[r2SCAN] ZnCrIrO6 (P42nm): lattice vibrational entropy at 50 K = 7.2 J/(mol K), lattice vibrational entropy at 100 K = 31.5 J/(mol K), lattice vibrational entropy at 200 K = 96.3 J/(mol K), lattice vibrational entropy at 298 K = 155.7 J/(mol K), lattice vibrational entropy at 600 K = 288.9 J/(mol K), lattice vibrational entropy at 1000 K = 397.8 J/(mol K)
[r2SCAN] La2NiScSe5 (Cmc21): formation energy relative to the convex hull = 46 meV per atom, cohesive energy Ec = 5.10 eV per atom, electronic density of states at the Fermi level N(EF) = 0.10 per eV per atom, γ_band = 2.16 mJ/(mol K²), crystal density = 6.05 g cm⁻³
[r2SCAN] beta-KSiH3: heat capacity at constant volume (50 K) = 23.0 J/(mol K), heat capacity at constant volume (100 K) = 42.0 J/(mol K), heat capacity at constant volume (200 K) = 60.0 J/(mol K), heat capacity at constant volume (298 K) = 71.5 J/(mol K), heat capacity at constant volume (600 K) = 94.0 J/(mol K), heat capacity at constant volume (1000 K) = 109.0 J/(mol K)
[PBEsol] Au3VTe4 (P-43m): lowest Γ-point phonon frequency excluding acoustic modes (imaginary reported as negative) = 35.45 cm-1, average Grüneisen parameter at room temperature = 0.427, constant-pressure heat capacity at room temperature = 193.12 J/(mol K), entropy (298.15 K) = 360.32 J/(mol K), refractive index difference ne − no = 0.000